Calculated properties

Compound & Symmetry & Functional & Remark & Result \\
\hline
lead iron vanadium oxide Pb$_2$FeVO$_6$ & #107 & r2SCAN+U & - & unit cell volume 263.4 Å³; number of atoms in the cell 20; volume per atom 13.17 Å³ \\
CaSb$_2$SnO$_6$ & #146 & TM & - & conventional cell volume (hexagonal axes, 30 atoms) 474.2 Å³; volume per atom 15.81 Å³ \\
sodium lithium oxide NaLiO & #194 & DFT (LDA) & - & volume of the conventional unit cell 59.28 Å³; number of formula units Z 2; volume per atom 9.880 Å³ \\
WOF$_4$ & #2 & DFT-PBEsol & it relaxed far from the starting structure & unit cell volume (Z = 4) 450.7 Å³; volume per atom 18.78 Å³ \\
scandium tantalum oxide ScTaO$_4$ & #115 & DFT-PBEsol & - & unit cell volume 62.36 Å³; number of atoms in the cell 6; volume per atom 10.39 Å³ \\
Ca$_2$PdPt intermetallic & #225 & DFT (LDA) & - & unit cell volume 311.9 Å³; number of formula units Z 4 \\
Si4SnGe3 & P1 & DFT-PBEsol & - & unit cell volume 180.3 Å³; number of formula units Z 1; volume per atom 22.54 Å³ \\
platinum silicide Pt$_3$Si & #221 & SCAN & - & volume of the conventional unit cell (4 atoms) 56.42 Å³ \\
chalcopyrite CdGeAs$_2$ & - & HSE06+D3 & - & cell volume V (Z = 4) 387.8 Å³ \\
Mg$_4$SSe$_3$ & #25 & hybrid DFT (HSE06) & - & volume of the unit cell 203.2 Å³; number of atoms in the cell 8 \\
WZ AlAs & - & DFT (LDA) & - & volume of the conventional unit cell 89.49 Å³; number of formula units Z 2 \\
hafnium nickel phosphide HfNiP & #187 & DFT (r2SCAN) & - & cell volume (3 atoms) 42.99 Å³ \\